Calculated properties

We ran DFT-r2SCAN on Al4C2SSe (I-4, tetragonal) and found that its direction-averaged hole mass m_h (harmonic mean) is 0.464 mₑ.
When holes in ZrSiO4 (I41/amd) is calculated with PBEsol on HSE06 bands (remark: Along at least one direction, the mobility isn't converged), the a-axis drift mobility (300 K) is 13 cm²/(V s) and the carrier drift mobility in the c direction at 300 K is 3.9 cm²/(V s).